compound, space group, system, theory, result
sulvanite copper niobium sulfide, #215, Nb antisite on the Cu site (Nb(Cu)), HSE, donor level (0/+) above Ev 1.06 eV; donor ionization energy (0/+) 1.57 eV; acceptor ionization energy (-/0) 2.17 eV; acceptor level (-/0) below Ec 0.46 eV
Hg3As2Cl2, #2, "S substituting for Cl (S(Cl)), 1 in 10", HLE17, calculated widest band gap in the vicinity of the Fermi level 0.856 eV; calculated energy separation between the highest filled and lowest empty states 0.000 eV
Ba2SnS4, #14, valence-band holes, r2SCAN+SOC, thermoelectric power (TEP) at 900 K with doping of 1e+18 per cubic centimetre 741 uV/K; thermoelectric power (TEP) at 900 K with doping of 1e+19 per cubic centimetre 542 uV/K; thermoelectric power (TEP) at 900 K with doping of 1e+20 per cubic centimetre 343 uV/K; thermoelectric power (TEP) at 900 K with doping of 1e+21 per cubic centimetre 137 uV/K
W(Te0.9335S0.0665)2, #194, statistically disordered mixed crystal, r2SCAN+rVV10, average W–Te nearest-neighbor distance 2.72 Å; average W–S nearest-neighbor distance 2.42 Å